First-principles data

SrMg2Pt intermetallic (Cmcm, orthorhombic) by DFT (r2SCAN) => total magnetic moment per formula unit 0.00 μB
Yb2MgIrO6 (R-3) by DFT (r2SCAN) => total magnetic moment per formula unit 3.0 μB
WNi4Cu (C2/m) by DFT (r2SCAN) => total magnetic moment per formula unit 0.58 μB
barium mercury telluride (BaHgTe) (F-43m, cubic) by DFT-PBE => total magnetic moment per formula unit 0.00 μB
CoNiSn (P63/mmc) by DFT (r2SCAN) => total magnetic moment per formula unit 0.00 μB
Fe5Co4Pt intermetallic (P4/mmm, tetragonal) by DFT-PBEsol (remark: another spin order may be lower) => total magnetic moment per formula unit 20.86 μB
Co3RhGa4 intermetallic (Pmmm, orthorhombic) by DFT (r2SCAN) => total magnetic moment per formula unit 0.00 μB
Mn2PtNi9 intermetallic (P-3m1, trigonal) by MN15-L (remark: another spin order may be lower) => total magnetic moment per formula unit 15.09 μB